At the r2SCAN level, HfZr15O32 (P1) shows a cell volume of 565.9 Å³, a number of formula units Z of 1 and a volume per atom of 11.79 Å³.
According to PET-MAD-S 1.6 (machine-learned potential), PdBr4 (I41md) has a cell volume (Z = 4) of 546.7 Å³ and a volume per atom of 27.34 Å³.
According to r2SCAN, LaPd6Sn4 (P-6m2) has a cell volume (11 atoms) of 214.8 Å³.
According to EAM (force field), hcp Cu has a cell volume (2 atoms) of 23.52 Å³ and a volume per atom of 11.76 Å³.
At the SCAN level, C15 ZrV2 shows a cell volume (24 atoms) of 404.4 Å³ and a volume per atom of 16.85 Å³.
At the r²SCAN+rVV10 level, Ag2PbAuCl6 (P-1) shows a cell volume of 260.8 Å³ and a number of formula units Z of 1.
At the r2SCAN level, HfCuSiP (P4/nmm) shows a cell volume of 118.8 Å³, a number of formula units Z of 2 and a volume per atom of 14.85 Å³.
At the LDA level, PbZnO2 (P4mm) (remark: doubtful: it relaxed to a cell whose proportions differ from the given one's by over 8%) shows a cell volume (4 atoms) of 58.20 Å³.
At the vdW-DF-cx level, KSb5S8 (Pc) shows a cell volume of 1402 Å³ and a number of formula units Z of 4.
According to PBE+D3(BJ), TiPtSe4 (P2/m) has a cell volume (6 atoms) of 124.1 Å³ and a volume per atom of 20.68 Å³.
At the r²SCAN+rVV10 level, CaMgSnS4 (Pmc21) shows a cell volume of 573.2 Å³, a number of atoms in the cell of 28 and a volume per atom of 20.47 Å³.
According to LDA, RbIn4I5 (I4/m) has a cell volume of 787.5 Å³ and a number of atoms in the cell of 20.